MgIn6Ga8 (R-3) | DFT-r2SCAN | interband part of Im ε(ω) at a photon energy of 0.5 eV: 251 | interband part of Im ε(ω) at a photon energy of 0.75 eV: 125 | interband part of Im ε(ω) at a photon energy of 1 eV: 86 | interband part of Im ε(ω) at a photon energy of 1.25 eV: 70 | interband part of Im ε(ω) at a photon energy of 1.5 eV: 53 | interband part of Im ε(ω) at a photon energy of 2 eV: 26
monoclinic NiPdTaTe3 (No. 11) | r²SCAN+rVV10 | elastic stiffness C11: 38.5 GPa | elastic stiffness C12: 29.3 GPa | elastic stiffness C13: 23.3 GPa | elastic stiffness C22: 76.8 GPa | elastic stiffness C23: 40.7 GPa | elastic stiffness C33: 84.1 GPa
GeMoO4 (C2/m) | DFT-HSE06 | theoretical direct band gap: 1.73 eV | ρ: 6.38 g/cc
tetragonal Rb2TlTaSe4 (No. 121) | DFT-HSE06 | theoretical band gap: 2.91 eV
diamond-cubic germanium (No. 227), P-Sn pair (PGe–SnGe) | DFT-HSE06 | binding energy (p-type limit, EF = Ev, positive means attraction): 0.16 eV | binding energy (EF = Ev + Eg/2, positive means attraction): 0.16 eV | binding energy (n-type limit, EF = Ec, positive means attraction): 0.16 eV | binding energy (neutral pair from neutral constituents, positive means attraction): 0.16 eV
monoclinic ScPaVO6 (No. 5) | DFT-HSE06 | magnitude of the largest V magnetic moment within atomic spheres: 0.77 μB
orthorhombic LaNi3Pt2 (No. 65) | DFT-r2SCAN | average La Bader charge: 1.64 e | average Ni Bader charge: 0.00 e | average Pt Bader charge: -0.82 e
AgScSe2 (P-421m) | DFT-r2SCAN | density-of-states mass of conduction electrons: 2.5 m_e | effective DOS Nc (T = 300 K): 9.7e+19 cm⁻³ | energy difference between the first and second conduction bands: 0.00 eV | hole effective mass mp*: 0.51 m_e | valence band DOS mass: 0.50 m_e | 300 K effective density of valence-band states NV: 8.9e+18 cm⁻³
Hf3Pd2Al3 (P-62m), -2% uniaxial strain along [1-100] | DFT-r2SCAN | V/N: 18.2 Å³/atom
monoclinic MoAsO4 (No. 14), gap: HSE06, wavelength: 490, thickness: 500 | an independent-particle absorption spectrum (r²SCAN+U, shifted to HSE06's gap) | theoretical absorption onset relative to the band gap: 0.30 eV | refractive index at 490 nm: 2.43 | Δn at 490 nm: 0.263
rhombohedral Zr3VS8 (No. 166) | r²SCAN+rVV10 | elastic shear modulus: 18.8 GPa | Young's modulus of elasticity: 48.1 GPa | negative ratio of transverse to axial strain: 0.28 | ρ: 3.62 g/cc | bulk modulus under hydrostatic loading: 28.5 GPa | universal anisotropy factor AU: 13
orthorhombic BaAu2SnS4 (No. 20) | r²SCAN+rVV10 and r²SCAN | position of the strongest Raman peak: 297 cm-1 | area fraction of the most intense Raman line in per cent: 44 | differential Raman cross section per unit volume of the strongest line: 9700 ×10⁻⁹ per cm per sr | Raman efficiency (total): 22000 ×10⁻⁹ per cm per sr | mean ε∞: 6.86
RbMnF4·H2O (C2/c), (11-1) surface, ending in H over Rb | r²SCAN+U | perpendicular relaxation of the outermost hydrogen atoms away from the slab's central plane: 0.10 Å
monoclinic IrCu3Zn (No. 11) | DFT-r2SCAN | optical absorption per unit volume of a small spherical particle in water between 400 and 700 nm: 16 μm²/μm³ | optical absorption per unit volume of a small spherical particle in water between 700 and 1350 nm: 4.8 μm²/μm³
tetragonal Ge2C (No. 141), neutral Ge interstitial (Ge_i), 30-atom cell | DFT-r2SCAN | maximum atomic displacement in the host lattice: 2.108 Å
monoclinic Sn5Ge6C (No. 8), neutral Sn-on-Ge antisite (SnGe) (site 5 of 6), 36-atom cell, from the pure elements | DFT-HSE06 (remark: doubtful: it includes the strain energy of another functional's geometry) | defect formation enthalpy ΔHf: 0.13 eV
monoclinic CsLiHfBr4Cl2 (No. 5) | DFT-PBEsol | lowest ω_opt(Γ) (< 0 if imaginary): 24.60 cm-1 | direction-averaged optical dielectric constant: 2.995 | zero-frequency electronic refractive index (directional average): 1.731
monoclinic Cu2MgSiTeSe3 (No. 8) | DFT-r2SCAN | εs: 9.8
cubic NbNi4Pd (No. 216) | DFT-r2SCAN | EFG tensor eigenvalue Vzz for Nb: 0.00 ×10²¹ V/m² | EFG tensor eigenvalue Vzz for Ni: -0.90 ×10²¹ V/m² | (Vxx − Vyy)/Vzz at the Ni site: 0.00 | magnitude of the Ni quadrupole coupling constant: 3.52 MHz | highest pure quadrupole resonance frequency of nickel: 1.76 MHz | EFG tensor eigenvalue Vzz for Pd: 0.00 ×10²¹ V/m²
rhombohedral Zr3Mn7Fe2 (No. 166) | DFT-r2SCAN | elastic stiffness C11: 175 GPa | elastic stiffness C12: 45.7 GPa | elastic stiffness C13: 40.7 GPa | elastic stiffness C33: 204 GPa | elastic stiffness C44: 73.5 GPa | elastic stiffness C14: 2.4 GPa
trigonal Mg2ZrRh3 (No. 164) | DFT-r2SCAN | elastic shear modulus: 69.0 GPa | Young's modulus of elasticity: 179 GPa | negative ratio of transverse to axial strain: 0.30 | ρ: 7.90 g/cc | bulk modulus under hydrostatic loading: 148 GPa | universal anisotropy factor AU: 0.03
rhombohedral K2LiAlH6 (No. 166), Dy replacing Li (DyLi) | r²SCAN with HSE06 band edges | N_unpaired (excluding 4f, q = +2): 0.00 | N_unpaired (excluding 4f, q = +1): 1 | N_unpaired (excluding 4f, q = 0): 0.00
rhombohedral MgMnGa2O6 (No. 146), at 300 K | r²SCAN+U | wavenumber below which modes carry 50% of the heat in a polycrystal with 100 nm grains: 110 cm-1 | wavenumber below which modes carry 90% of the heat in a polycrystal with 100 nm grains: 259 cm-1
cubic ordered In0.75Ga0.25P (No. 215) | DFT-r2SCAN | (Vxx − Vyy)/Vzz at the P site: 0.00
orthorhombic silver thiophosphate (No. 31), Pd replacing Ag (PdAg) | r²SCAN, against HSE06's band edges | donor transition level below the conduction band minimum: 1.75 eV | deepest defect level measured from the nearest band edge: 0.95 eV | dopant acceptor ionization energy EA − EV: 1.29 eV
orthorhombic Zr2AlGe3 (No. 38) | DFT-r2SCAN | elastic shear modulus: 82.7 GPa | Young's modulus of elasticity: 200 GPa | negative ratio of transverse to axial strain: 0.21 | ρ: 6.52 g/cc | bulk modulus under hydrostatic loading: 114 GPa | universal anisotropy factor AU: 0.34
triclinic MgGaAlSeSTe2 (No. 1), +0.5% biaxial strain in the (010) plane | DFT-r2SCAN | lowest ω_opt(Γ) (< 0 if imaginary): 68.39 cm-1 | direction-averaged optical dielectric constant: 6.010 | zero-frequency electronic refractive index (directional average): 2.451
BaGa2GeS6 (P1), at 600 K | DFT-r2SCAN | κL ∥ a (within one 100 nm grain): 0.50 W/mK | intragranular κ_lat along the b axis (grain size 100 nm): 0.52 W/mK | lattice contribution to the thermal conductivity along c within one grain of size 100 nm: 0.49 W/mK
monoclinic BaCaNi (No. 11), +1% uniaxial strain along [100] | GAM (remark: without LO-TO splitting) | highest-frequency Γ mode without LO–TO splitting: 173 cm-1
tetragonal EuPd2Sn2 (No. 129) | DFT-r2SCAN | Eu 5d contribution to N(EF) in states per eV per Eu atom: 0.51 | Eu 4f contribution to N(EF) in states per eV per Eu atom: 0.92 | Pd 4d contribution to N(EF) in states per eV per Pd atom: 0.24 | Sn 5s contribution to N(EF) in states per eV per Sn atom: 0.053 | Sn 5p contribution to N(EF) in states per eV per Sn atom: 0.48
hexagonal LaPdSi (No. 194), As replacing Si (AsSi), 1 in 8 | DFT-r2SCAN | energy of substitution: -1.31 eV
trigonal RbKTeO3 (No. 147) | r²SCAN+SOC | SOC-induced valence-band spin splitting: 0.00 meV | valence-band spin-splitting strength αv: 0.00 eV Å | spin splitting ΔCB: 0.00 meV | spin-splitting coefficient α for conduction electrons: 0.00 eV Å